PET-MAD-S 1.6 (machine-learned potential) run on ordered In0.375Al0.625P0.75As0.25 (space group R3m) finished: formation energy = -0.55 eV per atom
r²SCAN run on Cu2MnSn (space group Fm-3m) finished: formation energy = 0.01 eV per atom
SevenNet-0 (machine-learned potential) run on Al6CuNi3 (space group P3m1) finished: formation energy = -0.53 eV per atom
r²SCAN run on AgPdPt6 (space group Amm2) finished: formation energy = 0.03 eV per atom
r²SCAN run on GeY2Zn3 (space group Fmmm) finished: formation energy = -0.60 eV per atom
r²SCAN run on AlLa2Pd4Sn (space group P-3m1) finished: formation energy = -0.87 eV per atom
r²SCAN run on YMnFeGe2 (space group I-4m2) finished: formation energy = -0.52 eV per atom
r²SCAN run on PtSe2Ti6 (space group P-62m) finished: formation energy = -0.82 eV per atom
r²SCAN run on Ge4Rh6Sm (space group P-6m2) finished: formation energy = -0.79 eV per atom
MACE-MPA-0 (machine-learned potential) run on ordered MnAl0.25In0.75 (space group I4/mmm) finished: formation energy = 0.11 eV per atom
r²SCAN run on Fe2PtW (space group I-4m2) finished: formation energy = -0.02 eV per atom
PBEsol run on B3Ga2N5 (space group Cm) finished: formation energy = -0.81 eV per atom